First-principles data

DFT (r2SCAN) gives LiScF4 (I41/a) a per-axis rms displacement of Li atoms from equilibrium at 298 K of 0.113 angstrom, a per-axis rms displacement of Sc atoms from equilibrium at 298 K of 0.078 angstrom and a per-axis rms displacement of F atoms from equilibrium at 298 K of 0.102 angstrom.

r²SCAN+rVV10 gives NaBi4S7 (R-3m) a formation energy per atom of -0.49 eV atom⁻¹.